DFT results

When Cr4FeCoAl6 (Amm2) is calculated with PBEsol (remark: not the ground state), the magnetic moment is 11.13 μB per formula unit.
We ran r²SCAN on ScZr₁₂In₃ (P4/mmm, #123) and found that its magnetic moment per formula unit is 0.00 μB.
When NaSr4TlN2 (R-3m) is calculated with r²SCAN+rVV10, the total magnetic moment is 0.00 μB per formula unit.
When Ta₂Fe₃Ni₄ (C2/m, #12) is calculated with r²SCAN (remark: another spin order may be lower), the net moment is 7.90 μB/formula unit.
We ran r²SCAN+U+rVV10 on NiClF₂ (R3̄m, #166) and found that its net magnetic moment is 1.47 μB per formula unit.
When Mg₃B₂N₄ (I4̄, #82) is calculated with r²SCAN, the net magnetisation is 0.00 μB per formula unit.
When SrVGeO5 (C2/c) is calculated with r²SCAN (remark: other calculations of this phase find no net moment), the net moment per formula unit is 1.00 μB.
When NaCdMoF6 (P-31c) is calculated with r²SCAN+U (remark: the magnetic order is undecided), the magnetic moment per formula unit is 3.00 μB.